Simulation summary

crystal & space group & functional & remark & result \\
\hline
tetragonal Ag6O8SSi & I41/amd, no. 141 & r2SCAN & - & unit cell volume 867.8 Å³; number of formula units Z 4; volume per atom 13.56 Å³ \\
orthorhombic CrF6FeLi & Cmmm, no. 65 & r2SCAN+U & - & cell volume 403.9 Å³; number of formula units Z 4 \\
orthorhombic O6Pt3Zn & Cmmm, no. 65 & r2SCAN & - & unit-cell volume (20 atoms) 224.2 Å³ \\
Hg2STe & P3m1 & LDA & - & unit cell volume 232.3 Å³; number of formula units Z 2; volume per atom 29.03 Å³ \\
monoclinic GaIn3SeTe3 & Pm, no. 6 & rev-vdW-DF2 & - & volume of the conventional unit cell 532.3 Å³; number of atoms in the cell 16 \\
B2 AlTi & Pm-3m, no. 221 & r2SCAN & - & cell volume 31.91 Å³; number of formula units Z 1 \\
Hf5Bi4 & I4/m & PBEsol & - & cell volume V (18 atoms) 451.3 Å³; volume per atom 25.07 Å³ \\
hexagonal CoNi6Sb & P-6m2, no. 187 & PBEsol & - & unit cell volume (Z = 1) 91.55 Å³ \\
tetragonal Ca2CrO6Ru & P4/mmm, no. 123 & PBE+U & - & volume of the conventional unit cell (Z = 1) 117.6 Å³ \\
tetragonal CdNa2Se2 & I-42d, no. 122 & r2SCAN+rVV10 & - & unit cell volume 509.6 Å³; number of atoms in the cell 20 \\
trigonal Cd2MgSe3 & P-3m1, no. 164 & r2SCAN & - & cell volume V (Z = 1) 133.2 Å³ \\
Cu2BeSiS4 & Pmn21 & PBE & - & cell volume V (16 atoms) 270.7 Å³; volume per atom 16.92 Å³ \\
Sc3WO6 & P-1 & HSE06 & - & unit cell volume (20 atoms) 229.6 Å³; volume per atom 11.48 Å³ \\
orthorhombic Dy4GaS9Sb & Aea2, no. 41 & rVV10 & - & unit cell volume (120 atoms) 2693 Å³ \\
monoclinic Fe2Pd3Pt4 & C2/m, no. 12 & r2SCAN & - & unit cell volume 263.2 Å³; number of formula units Z 2; volume per atom 14.62 Å³ \\
BaCd & Pm-3m & r2SCAN & - & unit-cell volume 76.14 Å³; number of atoms in the cell 2 \\
CdHg5Te6 & P31m & PBEsol & - & conventional cell volume 413.6 Å³; number of atoms in the cell 12; volume per atom 34.47 Å³ \\
rock-salt BrLi & - & r2SCAN & - & unit-cell volume 166.0 Å³; number of atoms in the cell 8; volume per atom 20.75 Å³ \\
trigonal NbS6Sn2 & P-31m, no. 162 & vdW-DF2 & - & cell volume V (Z = 1) 226.9 Å³ \\
tetragonal NiPt3 & I4/mmm, no. 139 & PBEsol & - & unit-cell volume 111.9 Å³; number of atoms in the cell 8 \\
monoclinic NiPt3W2 & Cm, no. 8 & r2SCAN & - & unit-cell volume 174.0 Å³; number of formula units Z 2 \\
monoclinic Ag2B2SeTe3 & C2, no. 5 & PBEsol & - & unit cell volume (16 atoms) 352.1 Å³ \\
trigonal Mg5O6Zn & P31m, no. 157 & rigid-ion Morse (force field) & - & conventional cell volume (12 atoms) 143.9 Å³ \\
monoclinic CoGdNaO6W & P21, no. 4 & r2SCAN+U & - & unit cell volume 233.2 Å³; number of atoms in the cell 20 \\
triclinic AgLa11Nb4O28 & P1, no. 1 & r2SCAN & - & unit cell volume 653.4 Å³; number of atoms in the cell 44 \\
orthorhombic CaIr4La2Mg3 & C222, no. 21 & PBEsol & - & conventional cell volume (20 atoms) 421.7 Å³ \\
ZnGe2Se & R3m & r2SCAN & - & unit cell volume (hexagonal axes) 276.4 Å³; number of formula units Z 3 \\
hexagonal BN & P-6m2, no. 187 & GFN1-xTB (tight binding) & - & cell volume V (4 atoms) 37.02 Å³ \\
cubic BTa & Fm-3m, no. 225 & PET-OMat-S (machine-learned potential) & - & unit-cell volume (8 atoms) 97.17 Å³; volume per atom 12.15 Å³ \\
trigonal Mo2S2Se4W & P3m1, no. 156 & rev-vdW-DF2 & - & unit cell volume (Z = 1) 181.8 Å³ \\
tetragonal Fe5Si & P4/mmm, no. 123 & PBEsol & doubtful: it relaxed to a cell whose proportions differ from the given one's by over 8% & volume of the unit cell (Z = 1) 64.07 Å³ \\
cubic I6Rb2Te & - & r2SCAN+rVV10 & - & unit cell volume 1552 Å³; number of atoms in the cell 36; volume per atom 43.12 Å³ \\